crystal & symmetry & method & result \\
\hline
K2PbSnBr6 & P4/mmm & PBE+D3 & volume of the unit cell 400.8 Å³; number of atoms in the cell 10; volume per atom 40.08 Å³ \\
In4PAs3 & Pmm2 & GGA-PBEsol & volume of the unit cell 222.8 Å³; number of atoms in the cell 8 \\